DFT results

When MgPd3Sc (I4mm, no. 107) is calculated with r²SCAN, the volume of the unit cell is 164.2 Å³, the number of formula units Z is 2 and the volume per atom is 16.42 Å³.

When Br6CdIrRb (P312, no. 149) is calculated with MACE-MPA-0+D3(BJ) (machine-learned potential), the volume of the unit cell is 311.6 Å³ and the number of atoms in the cell is 9.

We ran PET-OMat-S+D3(BJ) (machine-learned potential) on CsHgBr3 (Pm-3m) and found that its volume of the unit cell is 175.9 Å³ and its number of formula units Z is 1.

We ran r²SCAN on CuLa2Ru (Amm2, no. 38) and found that its volume of the unit cell is 190.4 Å³ and its number of formula units Z is 2.

We ran r²SCAN on CoMgZn (Imma, no. 74) and found that its volume of the unit cell (12 atoms) is 173.2 Å³.

When gahnite (zinc aluminate) is calculated with revPBE, the volume of the unit cell is 555.8 Å³ and the number of formula units Z is 8.

When BaBi2Cu2 (P4/nmm, no. 129) is calculated with HISS, the volume of the unit cell is 257.0 Å³ and the number of formula units Z is 2.

We ran MACE-MPA-0 (machine-learned potential) on Au2Cu3NiSn2 (Pm, no. 6) and found that its volume of the unit cell is 127.0 Å³, its number of atoms in the cell is 8 and its volume per atom is 15.88 Å³.

When FO5RbSb2 (I-4m2, no. 119) is calculated with r2SCAN+rVV10, the volume of the unit cell (Z = 4) is 545.8 Å³.

We ran r²SCAN on In2Ni9V (P4/mmm, no. 123) and found that its volume of the unit cell (Z = 1) is 144.8 Å³ and its volume per atom is 12.07 Å³.

We ran optB86b-vdW on CaNPd (P42/mmc, no. 131) and found that its volume of the unit cell is 98.96 Å³ and its number of formula units Z is 2.

We ran r²SCAN on Pd2Sn2Sr (P21/m, no. 11) and found that its volume of the unit cell is 233.0 Å³ and its number of formula units Z is 2.